First-principles data

## Fr2PdI2Cl4 [I4/mmm]
r2SCAN+rVV10 results
E(VB) − E(VB−1): 0.00 eV

## CaV2O6 [C2/c]
DFT (r2SCAN) results
nearest-neighbour bond length d(V–O): 1.64 Å
nearest-neighbour bond length d(Ca–O): 2.29 Å

## gallium(III) arsenide [P63/mmc]
N12 results
formation enthalpy: -0.02 eV atom⁻¹
lab value: GaAs (F-43m): formation enthalpy -17 kcal/mol (298 K)

## Ag2Ta3TeS6 [Amm2]
DFT (r2SCAN) results
reflectance dip wavelength: 530 nm
reflectivity at the dip wavelength: 32 %

## Cd2HgSe3 [Imm2]
DFT (r2SCAN) results
ρ: 6.276 g/cm³
mean NN distance: 2.663 Å
lattice parameter along the a axis: 4.361 Å
b: 13.06 Å
c: 6.151 Å
⟨d⟩ from the Se site to its 4 NNs: 2.667 Å

## Ag2CuPtO4 [P2/m]
r2SCAN shifted to the HSE06 gap results
static index of refraction (electronic only): 2.66
clamped-ion dielectric permittivity ε(∞): 7.07
n(589 nm): 3.03
Δn(λ → ∞): 0.383
Δn(589 nm): 0.688
direct absorption edge (α = 1 μm⁻¹): 2.40 eV

## BaNi2(PO4)2 [R-3], at 600 K
r2SCAN+U results
κL,a: 3.2 W/m-K
lattice thermal conductivity along the b axis: 3.2 W/m-K
κL along c: 1.5 W/m-K

## TlAc2US6 [R3]
r2SCAN+rVV10 shifted to the HSE06 gap results
refractive index for 589 nm light polarised normal to the c axis: 2.90
index of refraction along c at a wavelength of 589 nm: 2.98

## Sr4PdIn [C2/c]
DFT (r2SCAN) results
average partial charge on strontium by Bader partitioning: 1.13 e
average partial charge on palladium by Bader partitioning: -1.94 e
average partial charge on indium by Bader partitioning: -2.59 e

## La2Pd3Ga2 [Cmcm]
DFT (r2SCAN) results
G: 15.8 GPa
modulus of elasticity: 44.9 GPa
ν: 0.42
ρ: 8.24 g/cm³
bulk modulus of elasticity: 92.5 GPa
universal anisotropy index A^U: 9.9

## Ta2VF12 [P-1], (011) surface plane, terminated by F over F and F, from the bulk band edges
hybrid DFT (HSE06) results
surface ionization energy: 6.85 eV

## LaAu12 [I4/mmm]
DFT (r2SCAN) results
G: 20.6 GPa
modulus of elasticity: 58.6 GPa
ν: 0.42
ρ: 16.5 g/cm³
bulk modulus of elasticity: 128 GPa
universal anisotropy index A^U: 0.89